DFT results

Crystal & Space group & Method & Effective valence band density of states (300 K) [cm^-3] & VB1–VB2 splitting in the spin channel of the VBM [eV] & Separation of the valence-band edges of the two spin channels [eV] \\
\hline
cubic CdMnCr$_{4}$Se$_{8}$ & #216 & r²SCAN & 1.1e+20 & 0.00 & 0.57 \\
monoclinic RbPuGeTe$_{3}$ & #11 & r2SCAN+rVV10 & 1.5e+20 & 0.00 & 0.40 \\